DFT results

## tetragonal NbPd3(101) on post-perovskite CaPtO3(010)
r²SCAN+rVV10 results
shortest distance across: 1.83 Å
interface dipole: -2.91 eV